First-principles data

Q: What does r²SCAN give for monoclinic Mg$_2$Rh$_3$Ir$_3$B$_4$ [Pm]?
A: The modulus of elasticity in shear is 107 GPa, the modulus of elasticity is 275 GPa, the ν is 0.29, the calculated density is 10.8 g/cc and the bulk modulus is 211 GPa.

Task: estimate the r²SCAN result for the Be$_{Ga}$-Li$_{Ga}$ associate in hexagonal gallium mononitride.
Answer: metastable trap level E$_t$ − E$_v$ (-1/-2) 0.55 eV

Task: estimate the r²SCAN+rVV10 result for orthorhombic La$_4$SbNSe$_2$ [Cmcm].
Answer: bare plasma frequency ω$_{pl}$ 2.07 eV, root-mean-square Fermi velocity 2.90 ×10⁵ m/s, ρ$_{0λ}$ product 34.6 ×10⁻¹⁶ Ω m², minimum plasma frequency 1.41 eV, maximum plasma energy ħω_p 2.39 eV and ρλ along the most favorable axis 27.2 ×10⁻¹⁶ Ω m²

Q: What does GGA-PBEsol give for tetragonal HgSnN$_2$ [I$\bar{4}$2d]?
A: The bulk modulus is 126 GPa.

Q: What does r²SCAN give for monoclinic Sc$_2$Fe$_2$Si$_2$C [C2/m]?
A: The minimum iron–carbon bond distance d$_{min}$ is 1.74 Å, the minimum iron–silicon bond distance d$_{min}$ is 2.22 Å and the minimum scandium–carbon bond distance d$_{min}$ is 2.43 Å.

Task: estimate the r²SCAN+rVV10 result for tetragonal LiTl$_2$CuSe$_4$ [I$\bar{4}$] (300 K).
Answer: phononic part of the thermal conductivity for heat flow along the crystallographic a axis 2.9 W/(m·K), lattice thermal conductivity along [010] 2.9 W/(m·K) and κ$_L$,c 2.6 W/(m·K)

Task: estimate the r²SCAN result for TaPd5 [Cmmm].
Answer: net magnetic moment μ 0.00 μB/atom

Task: estimate the r²SCAN+D3(BJ) result for a sheet of WMoS2Se2 [Pmc21] (1 layer).
Answer: cleavage energy E$_{cl}$ 0.43 J/m2